| crystal | space group | theory | cohesive energy missed by the RPA [eV per atom] |
|---|---|---|---|
| silicon tetrafluoride | I-43m | derived from diffusion Monte Carlo on cohesion (with LDA's fixed nodes) and from the RPA on formation and cohesion (on r2SCAN's orbitals) | 0.32 |